r²SCAN run on ScTaPt2Sn2 in Pmn21 finished: shear modulus G = 68.2 GPa, tensile modulus = 177 GPa, ν = 0.30, density = 11.4 g cm⁻³, bulk modulus = 147 GPa, universal elastic anisotropy (A_U) = 0.13